DFT results

[r²SCAN+rVV10] Y₆Sn₂TeSe₃ [#12]: distance to the convex hull = 31 meV/atom, atomisation energy per atom = 5.24 eV per atom, DOS(E_F) = 0.30 per eV per atom, unrenormalized Sommerfeld coefficient γ_0 = 8.5 mJ/(mol K²), calculated density = 5.87 g/cm³, formation energy per atom including spin-orbit coupling = -1.607 eV per atom
[r2SCAN meta-GGA] PdAg₂Al₆ [#71]: distance to the convex hull = 15 meV/atom, atomisation energy per atom = 3.72 eV per atom, DOS(E_F) = 0.32 per eV per atom, unrenormalized Sommerfeld coefficient γ_0 = 6.75 mJ/(mol K²), calculated density = 4.96 g/cm³
[r2SCAN meta-GGA] Ca₂InSnN [#123]: distance to the convex hull = 86 meV/atom, atomisation energy per atom = 3.59 eV per atom, DOS(E_F) = 0.30 per eV per atom, unrenormalized Sommerfeld coefficient γ_0 = 3.55 mJ/(mol K²), calculated density = 5.00 g/cm³, formation energy per atom including spin-orbit coupling = -0.669 eV per atom
[r2SCAN meta-GGA] Mg₃Au₃Ga₈ [#71]: distance to the convex hull = 99 meV/atom, atomisation energy per atom = 2.91 eV per atom, DOS(E_F) = 0.19 per eV per atom, unrenormalized Sommerfeld coefficient γ_0 = 6.3 mJ/(mol K²), calculated density = 8.04 g/cm³, formation energy per atom including spin-orbit coupling = -0.197 eV per atom
[r²SCAN+U] AgCu₂IrCl₈ [#2]: distance to the convex hull = 49 meV/atom, DOS(E_F) = 0.52 per eV per atom, unrenormalized Sommerfeld coefficient γ_0 = 14.6 mJ/(mol K²), calculated density = 4.34 g/cm³, formation energy per atom including spin-orbit coupling = -0.675 eV per atom
[r2SCAN meta-GGA] Ta₃W₅ [#123]: distance to the convex hull = 0.0 meV/atom, atomisation energy per atom = 8.08 eV per atom, DOS(E_F) = 0.42 per eV per atom, unrenormalized Sommerfeld coefficient γ_0 = 8.00 mJ/(mol K²), calculated density = 18.31 g/cm³, formation energy per atom including spin-orbit coupling = -0.115 eV per atom
[r2SCAN meta-GGA] NiRh₂IrAl₄ [#166]: distance to the convex hull = 39 meV/atom, atomisation energy per atom = 5.60 eV per atom, DOS(E_F) = 0.31 per eV per atom, unrenormalized Sommerfeld coefficient γ_0 = 5.76 mJ/(mol K²), calculated density = 9.00 g/cm³, formation energy per atom including spin-orbit coupling = -0.965 eV per atom
[r2SCAN meta-GGA] Cr3AsN [I4/mcm]: distance to the convex hull = 137 meV/atom, atomisation energy per atom = 3.99 eV per atom, DOS(E_F) = 0.53 per eV per atom, unrenormalized Sommerfeld coefficient γ_0 = 6.20 mJ/(mol K²), calculated density = 6.83 g/cm³
[r2SCAN meta-GGA] Ni5Si2 [Cccm]: distance to the convex hull = 45 meV/atom, atomisation energy per atom = 5.09 eV per atom, DOS(E_F) = 0.49 per eV per atom, unrenormalized Sommerfeld coefficient γ_0 = 8.12 mJ/(mol K²), calculated density = 7.66 g/cm³; vs measured: Ni5Si2 (hexagonal, P321): density 7.58 g/cm³
[r2SCAN meta-GGA] Ca₃Cu₇Ag₂ [#166]: distance to the convex hull = 67 meV/atom, atomisation energy per atom = 3.37 eV per atom, DOS(E_F) = 0.34 per eV per atom, unrenormalized Sommerfeld coefficient γ_0 = 9.6 mJ/(mol K²), calculated density = 6.38 g/cm³
[r2SCAN meta-GGA] Sc₂TaIr₅B₂ [#127]: distance to the convex hull = 24 meV/atom, atomisation energy per atom = 7.28 eV per atom, DOS(E_F) = 0.28 per eV per atom, unrenormalized Sommerfeld coefficient γ_0 = 6.6 mJ/(mol K²), calculated density = 14.89 g/cm³, formation energy per atom including spin-orbit coupling = -0.867 eV per atom
[r2SCAN meta-GGA] Mg3Pt4Al7 [C2/m]: distance to the convex hull = 103 meV/atom, atomisation energy per atom = 4.53 eV per atom, DOS(E_F) = 0.32 per eV per atom, unrenormalized Sommerfeld coefficient γ_0 = 10.5 mJ/(mol K²), calculated density = 7.29 g/cm³, formation energy per atom including spin-orbit coupling = -0.736 eV per atom
[r²SCAN+rVV10] TaTe2 [P-6m2]: distance to the convex hull = 24 meV/atom, DOS(E_F) = 0.47 per eV per atom, unrenormalized Sommerfeld coefficient γ_0 = 3.33 mJ/(mol K²), calculated density = 8.75 g/cm³, formation energy per atom including spin-orbit coupling = -0.399 eV per atom; vs measured: TaTe2 (C2/m): density 9.4 g/cm³
[r2SCAN meta-GGA] Hf₂CoCuGe₂ [#156]: distance to the convex hull = 13 meV/atom, atomisation energy per atom = 5.43 eV per atom, DOS(E_F) = 0.11 per eV per atom, unrenormalized Sommerfeld coefficient γ_0 = 1.62 mJ/(mol K²), calculated density = 11.05 g/cm³, formation energy per atom including spin-orbit coupling = -0.576 eV per atom
[r2SCAN meta-GGA] Ca4Hg3Cd [R-3m]: distance to the convex hull = 1 meV/atom, atomisation energy per atom = 1.90 eV per atom, DOS(E_F) = 0.58 per eV per atom, unrenormalized Sommerfeld coefficient γ_0 = 10.88 mJ/(mol K²), calculated density = 6.78 g/cm³, formation energy per atom including spin-orbit coupling = -0.598 eV per atom
[r2SCAN meta-GGA] ZrFe₂Zn₂₀ [#227]: distance to the convex hull = 0.0 meV/atom, atomisation energy per atom = 2.05 eV per atom, DOS(E_F) = 0.28 per eV per atom, unrenormalized Sommerfeld coefficient γ_0 = 15.2 mJ/(mol K²), calculated density = 7.66 g/cm³
[r2SCAN meta-GGA] Ba₈PtAu₂ [#12]: distance to the convex hull = 25 meV/atom, atomisation energy per atom = 3.12 eV per atom, DOS(E_F) = 0.99 per eV per atom, unrenormalized Sommerfeld coefficient γ_0 = 25.5 mJ/(mol K²), calculated density = 5.22 g/cm³, formation energy per atom including spin-orbit coupling = -0.486 eV per atom
[r2SCAN meta-GGA] Y₃Ni₄Ge₄ [#71]: distance to the convex hull = 26 meV/atom, atomisation energy per atom = 4.98 eV per atom, DOS(E_F) = 0.53 per eV per atom, unrenormalized Sommerfeld coefficient γ_0 = 13.9 mJ/(mol K²), calculated density = 7.18 g/cm³
[r2SCAN meta-GGA] YNiZn₂ [#63]: distance to the convex hull = 36 meV/atom, atomisation energy per atom = 3.32 eV per atom, DOS(E_F) = 0.58 per eV per atom, unrenormalized Sommerfeld coefficient γ_0 = 5.44 mJ/(mol K²), calculated density = 6.63 g/cm³
[r2SCAN meta-GGA] CaIrZnAl [#36]: distance to the convex hull = 86 meV/atom, atomisation energy per atom = 4.14 eV per atom, DOS(E_F) = 0.51 per eV per atom, unrenormalized Sommerfeld coefficient γ_0 = 4.80 mJ/(mol K²), calculated density = 6.85 g/cm³, formation energy per atom including spin-orbit coupling = -0.562 eV per atom
[r2SCAN meta-GGA] Mg5CuAg6 [Immm]: distance to the convex hull = 32 meV/atom, atomisation energy per atom = 2.62 eV per atom, DOS(E_F) = 0.28 per eV per atom, unrenormalized Sommerfeld coefficient γ_0 = 7.9 mJ/(mol K²), calculated density = 6.64 g/cm³
[r2SCAN meta-GGA] Sc₂HfSi₂ [#127]: distance to the convex hull = 98 meV/atom, atomisation energy per atom = 5.48 eV per atom, DOS(E_F) = 0.87 per eV per atom, unrenormalized Sommerfeld coefficient γ_0 = 10.25 mJ/(mol K²), calculated density = 5.70 g/cm³, formation energy per atom including spin-orbit coupling = -0.731 eV per atom
[r2SCAN meta-GGA] Ti₆MoRu [#139]: distance to the convex hull = 50 meV/atom, atomisation energy per atom = 5.20 eV per atom, DOS(E_F) = 0.83 per eV per atom, unrenormalized Sommerfeld coefficient γ_0 = 15.76 mJ/(mol K²), calculated density = 6.17 g/cm³
[r2SCAN meta-GGA] Ba₃In₆Sn₅ [#59]: distance to the convex hull = 49 meV/atom, atomisation energy per atom = 3.08 eV per atom, DOS(E_F) = 0.31 per eV per atom, unrenormalized Sommerfeld coefficient γ_0 = 10.2 mJ/(mol K²), calculated density = 6.33 g/cm³, formation energy per atom including spin-orbit coupling = -0.452 eV per atom